DFT results

orthorhombic LiK₃P₂O₇ in C222₁ by r2SCAN => max. EO coefficient r_ij 0.28 pm/V, largest EO figure of merit n³r 0.99 pm/V, maximum n³r/ε with ε along the applied field 0.17 pm/V
hexagonal La₃WO₉B in P6₃ by r2SCAN => max. EO coefficient r_ij 3.04 pm/V, largest EO figure of merit n³r 26.8 pm/V, maximum n³r/ε with ε along the applied field 1.11 pm/V
orthorhombic AlAgP₂S₆ in Fdd2 by r2SCAN => max. EO coefficient r_ij 5.36 pm/V, largest EO figure of merit n³r 50.1 pm/V, maximum n³r/ε with ε along the applied field 4.07 pm/V
PbB2O3F2 in P31m by r2SCAN => max. EO coefficient r_ij 5.21 pm/V, largest EO figure of merit n³r 30.6 pm/V, maximum n³r/ε with ε along the applied field 2.78 pm/V
orthorhombic SnBa₂S₄ in Ama2 by r²SCAN and r²SCAN+rVV10 => max. EO coefficient r_ij 3.62 pm/V, largest EO figure of merit n³r 36.6 pm/V, maximum n³r/ε with ε along the applied field 3.45 pm/V
monoclinic YCa₂SbO₆ in Pc by r2SCAN => max. EO coefficient r_ij 3.53 pm/V, largest EO figure of merit n³r 25.3 pm/V, maximum n³r/ε with ε along the applied field 0.89 pm/V
Cu2S in P43212 by r2SCAN => max. EO coefficient r_ij 0.34 pm/V, largest EO figure of merit n³r 13.6 pm/V, maximum n³r/ε with ε along the applied field 1.01 pm/V
MgZn3S4 in P-43m by r2SCAN => max. EO coefficient r_ij 1.56 pm/V, largest EO figure of merit n³r 17.3 pm/V, maximum n³r/ε with ε along the applied field 2.17 pm/V, refraction index 2.229